Calculated properties

Calculations on Ge3SiO8 (space group P-421m, No. 113) with r2SCAN yield a cell volume V of 215.0 Å³, a number of formula units Z of 2 and a volume per atom of 8.960 Å³.
Calculations on MnFe4N5 (space group I-4m2) with r2SCAN yield a unit-cell volume of 217.6 Å³ and a number of formula units Z of 2.
With r2SCAN, we obtain for NaAgS (space group P4/nmm, No. 129) a unit cell volume (6 atoms) of 117.5 Å³.
Calculations on ScAgZn4 (space group P63mc, No. 186) with PET-OMAD-S (machine-learned potential) yield a cell volume V (Z = 2) of 185.1 Å³.
With HSEsol, we obtain for LiCu7In8Te16 (space group I-4, No. 82) a cell volume of 1900 Å³ and a number of atoms in the cell of 64.
With r2SCAN, we obtain for Ca2GeO4 (space group Pbam, No. 55) a volume of the unit cell of 165.1 Å³, a number of atoms in the cell of 14 and a volume per atom of 11.79 Å³.
With r2SCAN, we obtain for Nb5Ga3B (space group P63/mcm, No. 193) a unit cell volume of 279.9 Å³ and a number of formula units Z of 2.
With PET-OMAD-S (machine-learned potential), we obtain for HfTi3Si2Ge2 (space group Pm) a cell volume V (8 atoms) of 125.1 Å³.
Calculations on Cs2CdZnAu2Te4 (space group C222, No. 21) with r2SCANh yield a unit cell volume (20 atoms) of 729.2 Å³.
Calculations on Zr2Nb2CO3 (space group Cmmm, No. 65) with MACE-MPA-0 (machine-learned potential) (remark: doubtful: it relaxed to a cell whose proportions differ from the given one's by over 8%) yield a unit cell volume of 192.4 Å³ and a number of formula units Z of 2.
With r2SCAN, we obtain for Ir3RuTe8 (space group R-3, No. 148) a volume of the unit cell (hexagonal axes, 36 atoms) of 817.7 Å³.
Calculations on BeHCl (space group I-4m2) with r2SCAN yield a unit cell volume (Z = 8) of 373.4 Å³.